Calculated properties

1. ordered Ga0.5Al0.5N (space group #26), electrons in the conduction band: PBEsol on HSE06 bands m*_cond ∥ a at T = 300 K 0.26 m_0, conductivity effective mass m*b (300 K) 0.29 m_0, conductivity effective mass m*σ along c (T = 300 K) 0.26 m_0